DFT results

Fr4PoSe (P4/mmm) | r2SCAN+rVV10 shifted to the HSE06 gap | refractive index at long wavelengths 2.03 | electronic permittivity 4.10 | refractive index at 589 nm 2.22 | birefringence at long wavelengths 0.012 | birefringence at 589 nm 0.018 | onset of direct absorption at 1 per μm 2.41 eV
Zr$_6$N (No. 12), P$_{N}$ defect, 1 in 4 | r2SCAN+SOC (remark: doubtful: it includes the strain energy of another functional's geometry) | substitution energy 2.1 eV
Nb4VO12 (P1) | r2SCAN+U | formation energy -2.9 eV/atom
RbNaMgCl4 (I4mm) | OFR2 | volume 26 Å³/atom
marcasite FeTe2 (Pnnm) | vdW-DF3-opt2 | spin moment of Fe 0.00 μB
CsTmZnTe$_3$ (No. 63), Zn$_{Tm}$ defect | r2SCAN+rVV10 with HSE06 band edges (remark: further charges may be stable; 4f levels left out) | transition level above valence band (0/-1) 0.46 eV | transition level below conduction band (0/-1) 1.63 eV
Rb2KIrCl6 (P-3m1) | r2SCAN+rVV10 shifted to the HSE06 gap | refractive index at 589 nm (across c) 1.71 | refractive index at 589 nm (along c) 1.72
MoNi$_4$Pt$_4$ (No. 139) | r2SCAN | sizes of spin moments (with spin-orbit coupling, Ni) 0.63 μB | net spin moment (with spin-orbit coupling) 2.57 μB per formula unit